Calculations on I-42m Cu2WS4(001) on F-43m BP(110) with r2SCAN+rVV10 yield an interfacial work of separation of 0.281 J/m^2, a shortest interatomic distance across the interface of 1.95 Å and a potential step due to the interface dipole of -0.583 eV.
With r2SCAN+SOC, we obtain for rhombohedral InVF6 [R-3] a m_orb(V) for M ∥ c of -0.028 μB and an orbital moment of V for a-axis magnetisation of -0.039 μB.
With HISS, we obtain for cubic NiSn [Pm-3m] (remark: without LO-TO splitting) a highest phonon wavenumber at q = 0 (without LO–TO splitting) of 130 1/cm.
Calculations on a pair made of gallium-site silicon and an arsenic vacancy (SiGa–VAs) in zinc-blende GaAs [F-43m] with hybrid DFT (HSE06) (remark: Si_Ga–v_As(-1) can rearrange into a lower defect; Si_Ga–v_As(-2) can rearrange into a lower defect; Si_Ga–v_As can rearrange into a lower defect; at or just beyond a band edge in HSE06) yield a double acceptor level (2-/-) above Ev of 1.45 eV and a double acceptor level (2-/-) below Ec of -0.10 eV.
Calculations on orthorhombic Zr2TaN3 [Immm] with MACE-MPA-0 (machine-learned potential) yield a volume of 11.7 Å^3/atom.
Calculations on tetragonal RaTe3 [P-421m] (temperature: 600, bands: hse06, carriers: holes, doping: 19) with phonons at Γ and the response to a field (r2SCAN+rVV10) yield a static relative permittivity supplied to AMSET of 18.0 and an effective polar optical phonon energy of 12 meV.
Calculations on trigonal MgIr2Zn3Ge2 [P3m1] with DFT (r2SCAN) yield an average Bader volume of Mg of 5.6 Å^3, an average Bader volume of Ir of 23.3 Å^3, an average Bader volume of Zn of 13.8 Å^3 and an average Bader volume of Ge of 16.4 Å^3.
Calculations on Fm-3m Al(111) on R-3 CaPdF6(01-12) with r2SCAN+rVV10 (remark: this method failed a lab check: work of separation) yield an interfacial work of separation of 5.71 J/m^2.
With perturbation theory (r2SCAN), we obtain for tetragonal Al2SbAs [I-42d] an AMSET input high-frequency relative permittivity of 9.4.
Calculations on orthorhombic Ba4MnGa2S6F4 [Cmce] with DFT (r2SCAN) yield an rms vibrational amplitude of F in the a direction at 298 K of 0.114 Å, a √⟨u_b²⟩ of F at 298 K of 0.110 Å and a u_rms,∥c(F, 298 K) of 0.115 Å.
Calculations on the 189Os Mössbauer spectrum of Ba2InOsO6 [Fm-3m] with DFT (r2SCAN) yield a δ(Os) relative to the ¹⁸⁹Ir source of 0.09 mm/s.
Calculations on monoclinic In2UBr2Cl4 [C2/m] with hybrid DFT (HSE06) yield a theoretical E_gap of 3.02 eV.
Calculations on triclinic Ba2(C3O3N3)(OCN) [P-1] with DFT (r2SCAN) yield an ω_max of 2271 1/cm, a frequency of the uppermost LO branch as q → 0 of 2267 1/cm, an average phonon frequency of 613 1/cm, a first-moment Debye temperature of 1177 K, a widest gap in the phonon density of states of 660 1/cm and a ZPE of 114.1 meV atom⁻¹.
With r2SCAN+D3(BJ), we obtain for a neutral molybdenum vacancy (VMo) (next to 5 Se and 1 Te) in monoclinic Ta2Mo2Se7Te [Pm] (24-atom simulation cell) a density of states within about 0.4 eV of the Fermi energy of 0.422 states/eV per atom.
Calculations on tetragonal Y4ZnAl3 [P4/mmm] with DFT (r2SCAN) yield an E_form of -0.43 eV atom⁻¹.
With MS2, we obtain for tetragonal ZrAl2Ge [I4/mmm] a density of states within about 0.2 eV of the Fermi energy of 0.407 states/eV per atom and a mean Fermi velocity ⟨vF⟩ of 5.145 10⁵ m/s.
Calculations on hexagonal Ba4RhAuZn2 [P-6m2] with r2SCAN+rVV10 yield a DOS at the Fermi level of 0.56 per eV per atom.
Calculations on electrons in BaMg2Ti2O7 [Imm2] with HSE06+SOC yield a S at carrier concentration 1e+18 cm⁻³ and T = 900 K of -771 uV/K, a S at carrier concentration 1e+19 cm⁻³ and T = 900 K of -573 uV/K, a S at carrier concentration 1e+20 cm⁻³ and T = 900 K of -375 uV/K and a S at carrier concentration 1e+21 cm⁻³ and T = 900 K of -181 uV/K.
Calculations on tetragonal BaCdSbF [P4/nmm] with derived from HSE06 and from an estimate of the branch point (r2SCAN+rVV10) yield a shifted charge neutrality level (CNL) above the VBM of -0.207 eV.
With r2SCAN shifted to the HSE06 gap, we obtain for monoclinic Li3Dy2ErS6 [C2/m] a refractive index at 589 nm normal to the ab plane of 2.36, a refractive index na at 589 nm of 2.48 and a nb(589 nm) of 2.48.
Calculations on the triclinic C8H11NO7 (1 0 -1) surface [P-1] (H2O termination above H2C2O) with r2SCAN+rVV10 yield a specific surface energy of 0.15 J/m^2.
Calculations on trigonal HgZn3S4 [P3m1] with DFT (r2SCAN) yield a lowest Γ-point phonon frequency excluding acoustic modes (imaginary reported as negative) of 29.66 1/cm, a Tr(κL)/3 at 300 K of 3.357 W/mK and a κL perpendicular to c at 300 K of 4.218 W/mK.
Calculations on YSi2(10-11) [P6/mmm] on top of MgAs4(100) [P41212] with r2SCAN+rVV10 yield a shortest interatomic distance across the interface of 2.33 Å and a potential step due to the interface dipole of -0.330 eV.
With DFT (r2SCAN), we obtain for orthorhombic Y2Ir2ZnAl [Ibam] a per-atom electron population of the occupied Y(4d) states of 2.0, an occupied Y 4d band centre relative to EF of -2.46 eV, a per-atom electron population of the occupied Ir(5d) states of 8.3, an occupied Ir 5d band centre relative to EF of -2.68 eV, a per-atom electron population of the occupied Zn(3d) states of 9.9 and an occupied Zn 3d band centre relative to EF of -7.40 eV.
Calculations on K3InU3S8 [R-3m] with r2SCAN+rVV10 yield a DOS at EF with SOC of 0.24 per eV per atom.
Calculations on BeZn5SSe5 [Pm] (at 0.5 GPa) with DFT (r2SCAN) yield a lowest Γ-point phonon frequency excluding acoustic modes (imaginary reported as negative) of 51.37 1/cm, a direction-averaged optical dielectric constant of 6.100 and a n_avg (long-wavelength limit, mean over directions) of 2.470.
With DFT-PBEsol, we obtain for CdHg4Se5 [I-4] (remark: without LO-TO splitting) a highest phonon wavenumber at q = 0 (without LO–TO splitting) of 183 1/cm.
With DFT (r2SCAN), we obtain for monoclinic Na2PdO3 [C2/m] (temperature: 600 K) a phonon thermal conductivity in the a direction inside one 100 nm grain of 5.4 W/mK, a b-axis lattice thermal conductivity of a single 100 nm grain of 4.9 W/mK and an intragrain lattice thermal conductivity along c for a grain size of 100 nm of 2.8 W/mK.
Calculations on orthorhombic MgHfN2 [Pnma] with DFT (r2SCAN) yield a formation energy relative to the convex hull of 49 meV atom⁻¹, a cohesive energy Ec of 6.04 eV atom⁻¹, a crystallographic density Dx of 7.38 g/cm³ and a DFT+SOC formation energy of -1.630 eV atom⁻¹.
Calculations on Li3AuO3 [P42/mnm] with hybrid DFT (HSE06) yield a theoretical smallest direct band-gap energy Eg,dir of 3.82 eV, a theoretical E_gap with SO coupling of 3.65 eV and a theoretical direct gap Eg,dir with spin-orbit coupling included of 3.86 eV.
Calculations on rhombohedral KScTeS [R3m] with r2SCAN+rVV10 yield a magnetic moment per atom of 0.00 Bohr magnetons per atom.
Calculations on monoclinic TmCuMo2O8 [C2/c] with DFT (r2SCAN) yield a crystallographic density Dx of 6.77 g/cm³ and an energy above the convex hull of competing phases of 5 meV atom⁻¹.